r²SCAN-L run on AsBa₂O₆Sb in Fm3̄m, cubic finished: unit cell volume (Z = 4) = 564.4 Å³
r2SCAN run on Al₂GaP₃ in P3m1, trigonal finished: cell volume (Z = 1) = 122.4 Å³
r2SCAN run on RuCuAl2 in Cmme finished: unit cell volume (Z = 4) = 210.9 Å³
MACE-MPA-0 (machine-learned potential) run on S₄Se₄SnZn₇ in Cmmm, orthorhombic finished: volume of the unit cell (32 atoms) = 610.6 Å³
r2SCAN run on Br₄La₂OsY₂ in C2/c, monoclinic finished: cell volume = 1132 Å³, number of formula units Z = 4
PBEsol run on MnCoFe2 in P4/mmm finished: unit cell volume (Z = 1) = 43.22 Å³
r²SCAN+rVV10 run on C₇H₆N₂S₃ in P2₁/c, monoclinic finished: cell volume (Z = 4) = 833.8 Å³
PBEsol run on Al₂As₃Ga in P3m1, trigonal finished: volume of the conventional unit cell (12 atoms) = 274.1 Å³
r²SCAN+U run on 9R-BaMnO₃ in R3̄m, rhombohedral finished: unit cell volume (hexagonal axes, 45 atoms) = 584.1 Å³
PBEsol run on Cd₃Hg₂S₇Zn₂ in R3m, rhombohedral finished: conventional cell volume (hexagonal axes) = 976.9 Å³, number of atoms in the cell = 42, volume per atom = 23.26 Å³
r2SCAN run on AgBaSi in Immm, orthorhombic finished: unit cell volume (Z = 4) = 337.2 Å³
PBE run on NaTlI4 in F222 finished: unit cell volume = 7015 Å³, number of atoms in the cell = 72
r²SCAN+rVV10 run on AgPo₂Y in P4̄2₁m, tetragonal finished: conventional cell volume = 250.3 Å³, number of formula units Z = 2
MACE-MPA-0 (machine-learned potential) run on Cr3NiSb4 in P-3m1 finished: unit cell volume = 161.4 Å³, number of atoms in the cell = 8
r²SCAN+rVV10 run on InSbTe₂ in R3̄m, rhombohedral finished: unit-cell volume (hexagonal axes) = 376.0 Å³, number of formula units Z = 3
r2SCAN run on BiMgO₅Ta in Pbca, orthorhombic finished: volume of the conventional unit cell = 819.2 Å³, number of formula units Z = 8